## La2CoRhO6 (C2/m)
r2SCAN+U results
volume of the unit cell: 246.6 Å³
number of formula units Z: 2

## Cu8Au (Immm)
r2SCAN results
volume of the conventional unit cell (Z = 2): 221.0 Å³
volume per atom: 12.28 Å³

## PdIBr (P21)
HSE06+D3 results
cell volume: 164.6 Å³
number of atoms in the cell: 6

## ScCu5Sb (P4/mmm)
HSE06 results
unit cell volume (7 atoms): 113.4 Å³

## cooperite (platinous sulfide)
PBEsol results
unit cell volume: 73.23 Å³
number of formula units Z: 2

## YPtP (P63/mmc)
r2SCAN results
conventional cell volume (Z = 2): 114.1 Å³

## BaEr2MnO5 (Immm)
PET-OMat-S (machine-learned potential) results
conventional cell volume (Z = 2): 259.8 Å³

## CuMnOF2 (C2/m)
r2SCAN+rVV10 results
unit-cell volume (20 atoms): 246.2 Å³

## U2TiC2 (C2/m)
r2SCAN results
conventional cell volume: 575.2 Å³
number of atoms in the cell: 40

## InGa2 (I4/mmm)
MACE-MPA-0 (machine-learned potential) results
remark: doubtful: it relaxed to a cell whose proportions differ from the given one's by over 8%
unit cell volume: 130.7 Å³
number of atoms in the cell: 6
volume per atom: 21.78 Å³

## CdZn3Se4 (P-4m2)
LDA results
unit-cell volume: 185.2 Å³
number of formula units Z: 1
volume per atom: 23.15 Å³

## Ru3Sb2 (P-3m1)
MS0 results
volume of the conventional unit cell (5 atoms): 87.61 Å³
volume per atom: 17.52 Å³

## aluminium sulphide (R-3c)
HSE06 results
cell volume V (hexagonal axes, Z = 6): 513.9 Å³
volume per atom: 17.13 Å³

## ZrFe2Si2 (Pbcm)
r2SCAN results
volume of the conventional unit cell (Z = 4): 269.4 Å³
volume per atom: 13.47 Å³

## magnesium carbodiimide (F222)
r2SCAN results
unit cell volume: 208.8 Å³
number of atoms in the cell: 16

## ordered SnS1.5Te0.5 (Pmc21)
PBE+D3(BJ) results
unit cell volume (12 atoms): 300.5 Å³

## CaGaSnH (P3m1)
PET-OMAD-S (machine-learned potential) results
cell volume (Z = 1): 77.90 Å³
volume per atom: 19.47 Å³

## MgMnFeS3 (P4/nmm)
r2SCAN+rVV10 results
cell volume: 1270 Å³
number of formula units Z: 12

## TaZrSTe3 (P3m1)
rev-vdW-DF2 results
unit cell volume (6 atoms): 161.8 Å³

## ScTaBe2B2 (P63/mmc)
r2SCAN results
volume of the unit cell (Z = 2): 128.9 Å³

## NaInPo2 (I-42d)
r2SCAN+rVV10 results
volume of the unit cell: 639.8 Å³
number of atoms in the cell: 16
volume per atom: 39.99 Å³

## AuAlSe2 (I-42d)
PBEsol results
unit cell volume: 381.1 Å³
number of formula units Z: 4

## Hf2ZrBeN (Cmcm)
r2SCAN results
volume of the unit cell (20 atoms): 312.4 Å³

## Pd6GeSiP (P-6)
r2SCAN results
volume of the unit cell: 130.1 Å³
number of atoms in the cell: 9
volume per atom: 14.46 Å³

## Au2CdInSn (P-6m2)
PBE results
unit-cell volume: 241.1 Å³
number of atoms in the cell: 10
volume per atom: 24.11 Å³

## SrCd2F6 (C2/m)
LDA results
unit cell volume: 288.8 Å³
number of atoms in the cell: 18

## Ag3CuTeSe (I213)
HSE06+D3 results
volume of the unit cell (48 atoms): 976.8 Å³
volume per atom: 20.35 Å³

## Sr2SnZrO6 (P4/mmm)
PBE+U results
unit cell volume: 141.9 Å³
number of formula units Z: 1
volume per atom: 14.19 Å³

## LaRh (Cmcm)
r2SCANh results
cell volume V (Z = 4): 188.6 Å³

## FrRb2Ag3Bi2 (R-3m)
MS0 results
conventional cell volume (hexagonal axes): 884.5 Å³
number of atoms in the cell: 24

## SnHfO4 (Cmmm)
PBE results
unit cell volume: 152.2 Å³
number of atoms in the cell: 12
volume per atom: 12.68 Å³

## Ge3MoO6 (C2221)
r2SCAN+U results
unit cell volume (Z = 4): 595.6 Å³